DFT results

Task: estimate the optB86b-vdW result for Heusler Co2MnSi.
Answer: volume of the conventional unit cell (16 atoms) 175.4 Å³

Task: estimate the GGA-PBEsol result for the cobalt nickel silicide Co3NiSi8 [Cmmm].
Answer: volume of the conventional unit cell (24 atoms) 301.4 Å³

Q: What does GGA-PBE give for cadmium indium selenide [I-42m]?
A: The cell volume (14 atoms) is 421.9 Å³ and the volume per atom is 30.13 Å³.

Q: What does GGA-PBE give for manganese silicon nitride [Pna21]?
A: The conventional cell volume (16 atoms) is 171.7 Å³.

Task: estimate the r²SCAN result for SrCa2WO6 [Pc].
Answer: unit cell volume 267.4 Å³ and number of formula units Z 2

Q: What does r²SCAN give for C2MoSiTi2 [P3m1]?
A: The volume of the conventional unit cell (12 atoms) is 143.3 Å³.

Q: What does LDA give for the sodium scandium zirconium nitride NaSc7Zr2N10 [R3m]?
A: The volume of the unit cell (hexagonal axes, Z = 3) is 681.0 Å³.

Task: estimate the r²SCAN result for silicon(IV) oxide [I-42d].
Answer: volume of the unit cell (12 atoms) 178.9 Å³ and volume per atom 14.91 Å³

Task: estimate the HSE12s result for the lanthanum silver gallium sulfide LaAg2GaS4 [I-4].
Answer: unit cell volume (16 atoms) 408.3 Å³

Q: What does r²SCAN give for the tantalum niobium arsenide TaNbAs2 [Cm]?
A: The volume of the conventional unit cell is 419.6 Å³ and the number of formula units Z is 6.

Q: What does r²SCAN+SOC give for the calcium copper silicide CaCuSi3 [I4mm]?
A: The volume of the conventional unit cell (10 atoms) is 168.5 Å³ and the volume per atom is 16.85 Å³.

Task: estimate the GGA-PBEsol result for Al2AsGa4N5 [Cm].
Answer: unit cell volume (24 atoms) 304.3 Å³

Q: What does AM05 give for intermetallic LaIn3 [Pm-3m]?
A: The volume of the unit cell is 104.2 Å³, the number of formula units Z is 1 and the volume per atom is 26.06 Å³.

Q: What does LAK give for Mg2NiCu3 [R-3m]?
A: The unit cell volume (hexagonal axes, 18 atoms) is 257.5 Å³ and the volume per atom is 14.31 Å³.

Q: What does PET-OMat-S (machine-learned potential) give for intermetallic Zr3Ti2Ag [P4/mmm]?
A: The unit cell volume is 121.5 Å³ and the number of atoms in the cell is 6.

Q: What does r²SCAN give for the potassium calcium rhodium oxide K3Ca2RhO6 [C2/m]?
A: The cell volume is 350.6 Å³ and the number of atoms in the cell is 24.

Task: estimate the PET-MAD-S 1.6 (machine-learned potential) result for Mg2Sr Laves phase.
Answer: cell volume (Z = 4) 386.3 Å³

Task: estimate the MACE-MPA-0 (machine-learned potential) result for BCCoSc [P4mm].
Answer: cell volume V (8 atoms) 85.19 Å³

Task: estimate the LDA result for SnGePb4 [P3m1].
Answer: conventional cell volume 407.3 Å³, number of formula units Z 2 and volume per atom 33.95 Å³

Q: What does MS2 give for C40 CrSi2 [P6222]?
A: The unit cell volume (9 atoms) is 104.5 Å³.

Q: What does GGA-PBEsol give for wulfenite (PbMoO4) [I41/a]?
A: The volume of the conventional unit cell (Z = 4) is 353.3 Å³.

Q: What does HSE06+D3 give for GeI2Y2 [R-3m]?
A: The volume of the conventional unit cell (hexagonal axes) is 462.1 Å³ and the number of atoms in the cell is 15.

Q: What does CHGNet 0.3.0 (machine-learned potential) give for ZrP2 [P6/mmm]?
A: The volume of the unit cell (Z = 1) is 47.91 Å³.

Q: What does r²SCAN give for the scandium rhodium gold boride Sc2Rh5AuB2 [P4/mbm]?
A: The volume of the unit cell (Z = 2) is 274.0 Å³.

Q: What does GGA-PBE give for the tantalum manganese phosphide TaMnP [P4/nmm]?
A: The cell volume is 80.32 Å³, the number of atoms in the cell is 6 and the volume per atom is 13.39 Å³.

Q: What does GGA-PBE give for the calcium strontium tin oxide CaSrSn2O6 [Pmm2]?
A: The unit cell volume is 138.1 Å³ and the number of atoms in the cell is 10.

Task: estimate the r²SCAN result for the titanium rhenium silicide TiReSi [P-62m].
Answer: cell volume V (Z = 3) 128.4 Å³

Task: estimate the GGA-PBE result for intermetallic La3Y2NiPb3 [P63/mcm].
Answer: cell volume V (Z = 2) 544.3 Å³

Q: What does r²SCAN give for the hafnium nickel hydride HfNiH3 [Cmcm]?
A: The cell volume V (20 atoms) is 152.6 Å³.

Task: estimate the r²SCAN result for the magnesium titanium oxide MgTi3O6 [R-3].
Answer: cell volume (hexagonal axes) 321.7 Å³, number of atoms in the cell 30 and volume per atom 10.72 Å³

Task: estimate the r²SCAN result for Sr2CaH6 [Pnma].
Answer: unit cell volume (36 atoms) 497.5 Å³ and volume per atom 13.82 Å³

Q: What does MACE-MPA-0 (machine-learned potential) give for GeNi2PdPtSi [P4mm]?
A: The cell volume (6 atoms) is 80.37 Å³.